First-principles data

When CuTe (copper monotelluride) [R3m] is calculated with r2SCAN+rVV10, the cell volume (hexagonal axes, Z = 9) is 428.8 Å³.